Compound	Space group	Method	Result
Ba<sub>3</sub>Cu<sub>2</sub>Ga	C2/m, monoclinic	DFT-r2SCAN	cell volume (24 atoms) 906.5 Å³
CaMg7Se8	F-43m	DFT-PBEsol	conventional cell volume 1737 Å³; number of formula units Z 4
NbPtAl<sub>2</sub>	P4/mmm, tetragonal	DFT-PBEsol	volume of the unit cell 61.33 Å³; number of formula units Z 1
WZrSi2	P21/m	DFT-HSE06	cell volume 125.5 Å³; number of formula units Z 2
Ga4AsP3	P-43m	DFT-HSE06	conventional cell volume (8 atoms) 167.9 Å³
Ga<sub>3</sub>PSb<sub>2</sub>	Imm2, orthorhombic	DFT-r2SCAN	unit cell volume 308.0 Å³; number of formula units Z 2
Hf<sub>2</sub>CuNi<sub>3</sub>Al<sub>2</sub>	P-4m2, tetragonal	PET-OMat-S (machine-learned potential)	cell volume V (8 atoms) 113.7 Å³; volume per atom 14.21 Å³
CsRbGe<sub>2</sub>F<sub>6</sub>	Pm, monoclinic	N12	unit cell volume 218.4 Å³; number of formula units Z 1